DFT results

When p-type transport in Na2CdCl4 in No. 55 is calculated with HSE06 + SOC, the absolute Seebeck coefficient S(T = 300 K) at doping level N = 1e+18 cm⁻³ is 748 uV/K, the absolute Seebeck coefficient S(T = 300 K) at doping level N = 1e+19 cm⁻³ is 550 uV/K, the absolute Seebeck coefficient S(T = 300 K) at doping level N = 1e+20 cm⁻³ is 354 uV/K and the absolute Seebeck coefficient S(T = 300 K) at doping level N = 1e+21 cm⁻³ is 169 uV/K.